DFT results

Compound	Symmetry	System	Functional	Remark	Result
Au5In2Ge2	C2/m	-	r²SCAN	-	states at the Fermi level 0.34 per eV per atom
ordered ZnSe0.5S0.5	P3m1	-	r²SCAN	-	largest shear thickness coupling k2 0.4 %; largest clamped film e31f 0.12 C/m²; largest harvesting figure 0.2 GPa
TlUBr4	C2/c	-	r²SCAN+U	-	mean Bader basin volume (Tl) 32.3 Å³; mean Bader basin volume (U) 21.3 Å³; mean Bader basin volume (Br) 36.5 Å³
DyCuNiGe2	I-4m2	-	MS0	-	density of states within about 0.2 eV of the Fermi level 0.755 states/eV per atom; spin polarisation near the Fermi level -48.12 %; largest spin moment on one atom 4.595 μB
Hg6SeTe5	P-4m2	-	r²SCAN	-	lowest optical phonon at the zone centre (negative if imaginary) 13.29 cm⁻¹
W2MoTe4Se2	P3m1	-	r²SCAN+rVV10	-	distance to the next valence band 0.15 eV
cobalt aluminide (110) in contact with rock salt-type lithium fluoride (001)	-	-	r²SCAN+rVV10 with HSE06 band edges	-	electron barrier 5.79 eV
Sr3RuO6	P1	-	r²SCAN	-	bulk over shear modulus 2.22; longitudinal sound speed 5.47 km/s; transverse sound speed 2.91 km/s; mean sound speed 3.25 km/s; Debye temperature 402 K; minimum lattice thermal conductivity 1.1 W/(m K)
brookite TiO2	Pbca	-	derived from HSE06, and from the study of doping limits (r²SCAN, against HSE06's band edges)	-	span between the two doping limits 2.74 eV
CdZn4Se4S	Imm2	-	HSE	-	formation energy -0.86 eV per atom
MgSe2O5	Pbcn	-	r²SCAN	-	electron density of states mass 1.4 m_e; effective density of conduction states at 300 K 4e+19 per cm³; distance to the next conduction band 0.45 eV; hole mass 1.3 m_e; hole density of states mass 1.8 m_e; effective density of valence states at 300 K 5.9e+19 per cm³
Ra2CdO2Cl2	C2/m	-	r²SCAN+rVV10	-	distance to the next valence band 0.01 eV
HgZn3S3Te	R3m	under uniaxial strain of +0.8% in the [1-100] direction	r²SCAN	without LO-TO splitting	highest zone-center phonon 326 cm⁻¹
Ba2B4Se13	P2_1/c	substitutional Cl impurity at the Se site (Cl_Se), site multiplicity 4, Wyckoff letter e, coordinates 0.46 0.23 0.94	r²SCAN with HSE06 band edges	-	transition level above valence band (+1/0) 0.74 eV; transition level below conduction band (+1/0) 1.51 eV; transition level above valence band (0/-1) 0.88 eV; transition level below conduction band (0/-1) 1.37 eV
cubic sodium fluoride (100)/cubic gallium arsenide (110) heterojunction	-	-	r²SCAN+rVV10 with HSE06 band edges	-	valence offset (film less substrate) -4.95 eV; conduction offset (film less substrate) 2.58 eV
La2Ru5Ga9	I4/mmm	-	r²SCAN	-	interband ε2 (0.5 eV) 12; interband ε2 (0.75 eV) 21; interband ε2 (1 eV) 22; interband ε2 (1.25 eV) 26; interband ε2 (1.5 eV) 24; interband ε2 (2 eV) 19
Ga3VO7	R3m	O monovacancy (v_O), Wyckoff position 9b at (0.2, 0.8, 0.77)	r²SCAN with HSE06 band edges	further charges may be stable; The perfect crystal gains by a distortion that a defect or a carrier set off in another calculation, so it is probably unstable at 0 K, and these numbers are for the undistorted form	zero phonon line (hole capture at charge +1) 3.36 eV; relaxation energy (hole capture at charge +1) 1.42 eV; mean phonon energy (hole capture at charge +1) 67 meV; classical barrier to nonradiative capture (hole capture at charge +1) 0.66 eV; emission peak if radiative (hole capture at charge +1) 1.94 eV; emission width at 300 K (hole capture at charge +1) 0.78 eV
CaO2	Immm	-	r²SCAN	without LO-TO splitting	highest zone-center phonon 901 cm⁻¹
Na2Ga2GeO6	C2/m	substitutional vanadium impurity at the Ga site	r²SCAN with HSE06 band edges	-	zero phonon line (hole capture at charge 0) 2.63 eV; relaxation energy (hole capture at charge 0) 1.11 eV; mean phonon energy (hole capture at charge 0) 68 meV; lower bound on the Huang Rhys factor (hole capture at charge 0) 16.4; classical barrier to nonradiative capture (hole capture at charge 0) 0.52 eV; emission peak if radiative (hole capture at charge 0) 1.52 eV
Sr3Rh4Bi4	I-43m	-	r²SCAN+rVV10	-	sizes of spin moments (with spin-orbit coupling, Rh) 0.34 μB; net spin moment (with spin-orbit coupling) 1.68 μB per formula unit
Bi2TeO6	P21/c	-	r²SCAN	-	mean Bader basin volume (Bi) 21.1 Å³; mean Bader basin volume (Te) 8.3 Å³; mean Bader basin volume (O) 15.5 Å³
Na3Sr2TaO6	C2/m	-	r²SCAN	-	hole mass (along a) 3.3 m_e; hole mass (along b) 3.5 m_e; hole mass (normal to the ab plane) 18 m_e
MgZnTe2	P-4m2	+1.5% biaxial strain in the (100) plane, other dimensions held	DD-RSH-CAM	-	calculated smallest direct gap 2.579 eV
LaGaTe2	R-3m	-	r²SCAN+rVV10	-	bulk modulus 32 GPa